We ran AMSET without the carriers' screening of phonons (r2SCAN's bands fitted to HSE06's, with spin-orbit coupling) on Cd4BeSe5 (space group I-4) and found that its relative contribution of polar optical phonons to hole scattering in the pure crystal at 600 K is 96 %, its thermoelectric power factor (PF) anisotropy ratio, best/worst axis, with hole doping optimized for the best axis (AMSET, T = 600 K) is 1.0, its AMSET best-axis power factor S²σ at optimal hole doping at 600 K is 8.8 μW/(cm K²), its hole conductivity σp from AMSET (10¹⁹ holes/cm³, 600 K) is 15 S/cm and its hole mobility at p = 10¹⁹ cm⁻³ and 600 K (AMSET) is 10 cm2/V·s.
We ran AMSET without the carriers' screening of phonons (r2SCAN's bands fitted to HSE06's, with spin-orbit coupling) on HgBeS2 (space group I-42d) and found that its relative contribution of polar optical phonons to hole scattering in the pure crystal at 600 K is 98 %, its thermoelectric power factor (PF) anisotropy ratio, best/worst axis, with hole doping optimized for the best axis (AMSET, T = 600 K) is 1.1, its AMSET best-axis power factor S²σ at optimal hole doping at 600 K is 10.0 μW/(cm K²), its hole conductivity σp from AMSET (10¹⁹ holes/cm³, 600 K) is 7 S/cm and its hole mobility at p = 10¹⁹ cm⁻³ and 600 K (AMSET) is 4 cm2/V·s.
When chalcopyrite copper gallium telluride (space group I-42d, #122) is calculated with AMSET without the carriers' screening of phonons (r2SCAN's bands fitted to HSE06's, with spin-orbit coupling), the relative contribution of polar optical phonons to hole scattering in the pure crystal at 600 K is 88 %, the thermoelectric power factor (PF) anisotropy ratio, best/worst axis, with hole doping optimized for the best axis (AMSET, T = 600 K) is 1.1, the AMSET best-axis power factor S²σ at optimal hole doping at 600 K is 30.6 μW/(cm K²), the hole conductivity σp from AMSET (10¹⁹ holes/cm³, 600 K) is 132 S/cm and the hole mobility at p = 10¹⁹ cm⁻³ and 600 K (AMSET) is 83 cm2/V·s.